Computed values

r2SCAN+U predicts that TiO (titanium monoxide) [P1, triclinic] has an intraband plasma frequency of 0.45 eV, an RMS Fermi velocity of 1.53 ×10⁵ m/s, an interconnect figure of merit ρλ of 383 ×10⁻¹⁶ Ω m², a lowest Drude plasma frequency of 0.35 eV, a ħω_p (max) of 0.54 eV and a ρ0λ along the best axis of 293 ×10⁻¹⁶ Ω m². r2SCAN+rVV10 predicts that LiSc2Te3 [Immm, orthorhombic] has an intraband plasma frequency of 3.02 eV, an RMS Fermi velocity of 4.43 ×10⁵ m/s, an interconnect figure of merit ρλ of 24.6 ×10⁻¹⁶ Ω m², a lowest Drude plasma frequency of 2.39 eV, a ħω_p (max) of 3.42 eV and a ρ0λ along the best axis of 18.5 ×10⁻¹⁶ Ω m².